Simulation summary

RbMnTiCl₆ in C2/c
functional: r2SCAN+U+rVV10
asymptotic Curie temperature: 1.9 K

barium manganese niobate in P3̄m1
functional: r2SCAN+U
asymptotic Curie temperature: -26 K

CaMo₂O₄ in Fd3̄m
functional: r²SCAN
asymptotic Curie temperature: -631 K

Y4Mo4O11 in Pbam
functional: r²SCAN
asymptotic Curie temperature: -389 K

C₃₂H₂₆Mn₂N₄O₁₀ in P1̄
functional: r2SCAN+rVV10
asymptotic Curie temperature: -0.16 K

Mn2O(PO4) in C2/c
functional: r2SCAN+U
asymptotic Curie temperature: -125 K

Cs₃TlCr₂Br₉ in P3̄m1
functional: r²SCAN
asymptotic Curie temperature: 275 K

Na3Fe3(PO4)4 in C2/c
functional: r2SCAN+U
asymptotic Curie temperature: -165 K

MnP₂S₈ in P1̄
functional: r2SCAN+rVV10
asymptotic Curie temperature: -26 K

K3BiNi2O6 in C2/m
functional: r2SCAN+U
asymptotic Curie temperature: 11 K

LaNiO3 in Pm-3m
functional: r²SCAN
asymptotic Curie temperature: 817 K
observed: LaNiO3 (R-3c): Curie-Weiss temperature = -5 K (fit with temperature-independent susceptibility)

BaLaCrTiO₆ in F4̄3m
functional: r2SCAN+U
asymptotic Curie temperature: -128 K

BaNiS2 in P4/nmm
functional: r²SCAN
asymptotic Curie temperature: -283 K

Co₂PdPtSi₂ in P4mm
functional: r²SCAN
asymptotic Curie temperature: 22 K

KPdAlF6 in P312
functional: r²SCAN
asymptotic Curie temperature: -2.8 K

AgMnS₂ in P1̄
functional: r²SCAN
asymptotic Curie temperature: -91 K
width of the magnon spectrum: 32 meV
speed of the fastest magnons: 14 km/s
spin-wave velocity along the slowest direction: 5.6 km/s

CuCoGaF₆ in P3̄1c
functional: r2SCAN+U
asymptotic Curie temperature: -1.6 K

LiAg₅F₈ in C2
functional: r²SCAN
asymptotic Curie temperature: -40 K

MgNi4O8 in R-3m
functional: r2SCAN+U
asymptotic Curie temperature: -26 K

AgPbF4 in I4/mcm
functional: r²SCAN
asymptotic Curie temperature: -21 K